First-principles data

C10H8N2S in P-1 | r2SCAN+rVV10 | B0: 13 GPa
Ti3W10C13 in P63/mmc | r2SCAN | B0: 370 GPa
CdSnGe2O6 in R3 | rVV10 (remark: doubtful: it relaxed to a cell whose proportions differ from the given one's by over 8%) | B0: 61 GPa
AgCuIn2SeSTe2 in P1 | PBEsol | B0: 54 GPa
Y3Sb2As in I4/mmm | r2SCAN+rVV10 | B0: 70 GPa
NbMnSi in P-62m | r2SCAN | B0: 157 GPa
KCoO2 in R-3m, no spin | r2SCAN+U | B0: 147 GPa
Y3Zn9Si2 in Immm | r2SCAN | B0: 88 GPa
Ti3Co2Pt in P4/mmm | r2SCAN | B0: 174 GPa
Co2InGa in P4/mmm | r2SCAN | B0: 133 GPa
HfPtGa in Pnma | r2SCAN | B0: 173 GPa
La4GeAsTe2 in P2/m | r2SCAN+rVV10 | B0: 62 GPa
Mo2As3 in C2/m | r2SCAN | B0: 125 GPa
MgFeTa4O12 in Cmmm | r2SCAN | B0: 201 GPa
CaFeRuAs2 in I-4m2 | r2SCAN | B0: 80 GPa
NiW3(PO4)6 in P1 | r2SCAN+U | B0: 60 GPa